Simulation summary

Formula; Symmetry; Method; Unit cell volume (Z = 2) [Å³]; Volume per atom [Å³]
TaW4Si9P; I4mm; r²SCAN; 407.4; 13.58